Computed values

Crystal	Space group	Method	Result
Rb4VTe4	P42/nmc, No. 137	r²SCAN + SOC	orbital moment per V atom (M ∥ c) -0.039 μ_B; orbital moment per Te atom (M ∥ c) 0.004 μ_B; V orbital moment for magnetization along the a axis -0.020 μ_B; Te orbital moment for magnetization along the a axis 0.005 μ_B
VCr2Ni9	P4/mmm, No. 123	r²SCAN + SOC	V orbital moment for magnetization along the a axis -0.007 μ_B
KVCl2F	P4/mmm, No. 123	r²SCAN + SOC	orbital moment per V atom (M ∥ c) -0.027 μ_B; V orbital moment for magnetization along the a axis -0.027 μ_B
ZrVFe4	F-43m, No. 216	r²SCAN + SOC	Zr orbital moment for magnetization along the a axis -0.016 μ_B; V orbital moment for magnetization along the a axis -0.058 μ_B; Fe orbital moment for magnetization along the a axis 0.046 μ_B
Na4AgVCl8	Cmmm	r²SCAN + SOC	Ag orbital moment for magnetization along the a axis 0.006 μ_B; V orbital moment for magnetization along the a axis -0.037 μ_B; orbital moment per Ag atom (M ∥ c) 0.005 μ_B; orbital moment per V atom (M ∥ c) -0.035 μ_B
Y6CrSb2	P-62m	r²SCAN + SOC	orbital moment per Cr atom (M ∥ c) -0.022 μ_B; Cr orbital moment for magnetization along the a axis -0.027 μ_B
MnRhZn	Cm, No. 8	r²SCAN + SOC	Rh orbital magnetic moment (spin quantization axis along b) 0.002 μ_B
Ta2VO6	P-31m, No. 162	r²SCAN + SOC	orbital moment per V atom (M ∥ c) -0.044 μ_B; m_orb(V) for M ∥ [1 −1 0] -0.035 μ_B
TiVO3	R-3	r²SCAN + SOC	orbital moment per V atom (M ∥ c) -0.027 μ_B; V orbital moment for magnetization along the a axis -0.026 μ_B
NaAgRuCl6	P-31c, No. 163	r²SCAN + SOC	orbital magnetic moment of ruthenium with spins along [0 1 −0.84] 0.109 μ_B; orbital magnetic moment of chlorine with spins along [0 1 −0.84] 0.007 μ_B; orbital magnetic moment of ruthenium with spins along [0 1 0.40] 0.099 μ_B; orbital magnetic moment of chlorine with spins along [0 1 0.40] 0.006 μ_B
WCr2B4	Immm, No. 71	r²SCAN + SOC	W orbital magnetic moment (spin quantization axis along b) -0.007 μ_B; Cr orbital magnetic moment (spin quantization axis along b) 0.021 μ_B
HfVSn4	I4/mcm	r²SCAN + SOC	orbital moment per V atom (M ∥ c) -0.021 μ_B; V orbital moment for magnetization along the a axis -0.042 μ_B; Sn orbital moment for magnetization along the a axis -0.002 μ_B
Sc3Co2Al	P4/mmm, No. 123	r²SCAN + SOC	orbital moment per Co atom (M ∥ c) 0.042 μ_B; Co orbital moment for magnetization along the a axis 0.043 μ_B
Zr2TiAl	Fm-3m, No. 225	r²SCAN + SOC	Ti orbital moment for magnetization along the a axis -0.028 μ_B
NiPd	R-3m, No. 166	r²SCAN + SOC	orbital moment per Ni atom (M ∥ c) 0.062 μ_B; orbital moment per Pd atom (M ∥ c) 0.012 μ_B; Ni orbital moment for magnetization along the a axis 0.064 μ_B
Ta2Fe3Ir	P63/mmc, No. 194	r²SCAN + SOC	orbital moment per Fe atom (M ∥ c) 0.083 μ_B; Fe orbital moment for magnetization along the a axis 0.111 μ_B
Mg2Co3Sn	R-3m, No. 166	r²SCAN + SOC	orbital moment per Co atom (M ∥ c) 0.086 μ_B; Co orbital moment for magnetization along the a axis 0.069 μ_B
VMnRuGa	P4mm, No. 99	r²SCAN + SOC	orbital moment per V atom (M ∥ c) 0.008 μ_B; V orbital moment for magnetization along the a axis -0.013 μ_B
CsTlVCl6	C2, No. 5	r²SCAN + SOC	V orbital magnetic moment (spin quantization axis along b) -0.029 μ_B; orbital magnetic moment of vanadium with spins along [0.45 0 1] -0.036 μ_B
Sr2FeN2	C2/m, No. 12	r²SCAN + SOC	orbital magnetic moment of iron with spins along [1 0 −0.70] 0.030 μ_B; m_orb(Fe) for M ∥ [102] 0.038 μ_B
CoRuRh4	Pmmm, No. 47	r²SCAN + SOC	orbital moment per Co atom (M ∥ c) 0.094 μ_B; Co orbital magnetic moment (spin quantization axis along b) 0.088 μ_B
VCrZn4	F-43m, No. 216	r²SCAN + SOC	V orbital moment for magnetization along the a axis -0.038 μ_B; Cr orbital moment for magnetization along the a axis -0.019 μ_B
Co2HfGa	Fm-3m, No. 225	r²SCAN + SOC	orbital moment per Co atom (M ∥ c) 0.054 μ_B; Co orbital moment for magnetization along the a axis 0.051 μ_B
ZrCo4Rh	F-43m, No. 216	r²SCAN + SOC	Zr orbital moment for magnetization along the a axis -0.014 μ_B; Co orbital moment for magnetization along the a axis 0.070 μ_B; Rh orbital moment for magnetization along the a axis 0.050 μ_B